First-principles data

With DFT-PBEsol, we obtain for a dilute Ag solute in YZr4N6 (space group Cmcm) a heat of solution of Ag on Y's site of 2.49 eV, a heat of solution of Ag on Y's site at saturation of 2.49 eV and a change of volume by one atom of Ag on Y's site of 2.2 Å³. With DFT-PBEsol, we obtain for AlBN2 (space group R3m) (remark: without LO-TO splitting) a highest zone-center phonon frequency of 1024 cm⁻¹. Calculations on Rb2MoBr5Cl (space group Fmm2) with r2SCAN+U+rVV10 yield an energy above hull of 3 meV/atom and a density of 4.16 g/cm³. With r2SCAN+rVV10 shifted to the HSE06 gap, we obtain for FrBiPo2 (space group R-3m) a refractive index at 589 nm (across c) of 4.78 and a refractive index at 589 nm (along c) of 4.41. With r2SCAN+U, we obtain for Gd2V2O7 (space group P-1) (remark: the magnetic order is undecided) a largest atomic moment of 6.85 μB, a magnetisation of 0.73 T and a lead of parallel spins over the best other order of 0.0 meV per magnetic atom. Calculations on Ba7SrPd3 (space group Cm) with r2SCAN+rVV10 yield a volume of 48.0 Å³ per atom. With DFT-HSE06, we obtain for CsRbSiTe2Se (space group C2/m) a computed band gap of 2.37 eV. Calculations on Sc2AgAl3 (space group Fmmm) with DFT-r2SCAN yield an elastic constant (C11) of 126 GPa, an elastic constant (C12) of 55.6 GPa, an elastic constant (C13) of 49.3 GPa, an elastic constant (C22) of 184 GPa, an elastic constant (C23) of 56.5 GPa and an elastic constant (C33) of 196 GPa. Calculations on ZrMo (space group P4/nmm) with DFT-HSE06 yield a formation energy of 0.04 eV per atom. With r2SCAN+U, we obtain for Mg30CoMnO32 (space group P4/mmm) a net magnetic moment of 0.03 μB per atom. With DFT-r2SCAN, we obtain for TaFe4Cd (space group F-43m) an elastic constant C44 of 105.2 GPa, a largest spin moment on one atom of 2.434 μB, a Poisson's ratio (Hill average) of 0.229, a longitudinal speed of sound in a polycrystal of 4.897 km/s, a transverse speed of sound in a polycrystal of 2.905 km/s and an elastic Debye temperature of 400.9 K. With DFT-r2SCAN, we obtain for In7RhGeO8 (space group F-43m) a mean electron effective mass of 0.19 electron masses.